Simulation summary

r2SCAN+U shifted to the HSE06 gap predicts that MoMgF5 in C2/c has a direct absorption onset at α = 1 μm⁻¹ of 4.63 eV, a theoretical optical absorption onset relative to Eg of 0.67 eV, a direct absorption onset at α = 10 μm⁻¹ of 7.65 eV, an absorption coefficient at 589 nm from direct transitions of 0.00 per μm and an ideal PCE at 0.5 μm absorber thickness (direct transitions only) of 0.0 %. r2SCAN+rVV10 shifted to the HSE06 gap predicts that UHCl6 in P-1 has a direct absorption onset at α = 1 μm⁻¹ of 4.70 eV, a theoretical optical absorption onset relative to Eg of 1.14 eV, a direct absorption onset at α = 10 μm⁻¹ of 4.95 eV, an absorption coefficient at 589 nm from direct transitions of 0.00 per μm and an ideal PCE at 0.5 μm absorber thickness (direct transitions only) of 0.1 %. r2SCAN+rVV10 shifted to the HSE06 gap gives AsF3 in Pna21 a direct absorption onset at α = 1 μm⁻¹ of 6.87 eV, a theoretical optical absorption onset relative to Eg of 0.15 eV, a direct absorption onset at α = 10 μm⁻¹ of 7.23 eV, an absorption coefficient at 589 nm from direct transitions of 0.00 per μm and an ideal PCE at 0.5 μm absorber thickness (direct transitions only) of 0.0 %. r2SCAN+rVV10 shifted to the HSE06 gap predicts that C4H5N3O4S in P21/c has a direct absorption onset at α = 1 μm⁻¹ of 4.97 eV, a theoretical optical absorption onset relative to Eg of 0.83 eV, a direct absorption onset at α = 10 μm⁻¹ of 5.05 eV, an absorption coefficient at 589 nm from direct transitions of 0.00 per μm and an ideal PCE at 0.5 μm absorber thickness (direct transitions only) of 0.0 %. r2SCAN+rVV10 shifted to the HSE06 gap gives C13H20O5 in P21 a direct absorption onset at α = 1 μm⁻¹ of 6.42 eV, a theoretical optical absorption onset relative to Eg of 0.03 eV, a direct absorption onset at α = 10 μm⁻¹ of 7.40 eV, an absorption coefficient at 589 nm from direct transitions of 0.00 per μm and an ideal PCE at 0.5 μm absorber thickness (direct transitions only) of 0.0 %. r2SCAN+rVV10 shifted to the HSE06 gap predicts that C18H16Cl2N4Pd in P-1 has a direct absorption onset at α = 1 μm⁻¹ of 4.42 eV, a theoretical optical absorption onset relative to Eg of 0.34 eV, a direct absorption onset at α = 10 μm⁻¹ of 4.67 eV, an absorption coefficient at 589 nm from direct transitions of 0.00 per μm and an ideal PCE at 0.5 μm absorber thickness (direct transitions only) of 0.0 %. r2SCAN shifted to the HSE06 gap gives Li2ZnGeSe4 in Pc a direct absorption onset at α = 1 μm⁻¹ of 3.01 eV, a theoretical optical absorption onset relative to Eg of 0.14 eV, a direct absorption onset at α = 10 μm⁻¹ of 3.29 eV, an absorption coefficient at 589 nm from direct transitions of 0.00 per μm and an ideal PCE at 0.5 μm absorber thickness (direct transitions only) of 4.4 %. r2SCAN shifted to the HSE06 gap predicts that AgFrGeO3 in C2/m has a direct absorption onset at α = 1 μm⁻¹ of 4.22 eV, a theoretical optical absorption onset relative to Eg of 1.12 eV, a direct absorption onset at α = 10 μm⁻¹ of 4.98 eV, an absorption coefficient at 589 nm from direct transitions of 0.00 per μm and an ideal PCE at 0.5 μm absorber thickness (direct transitions only) of 0.3 %.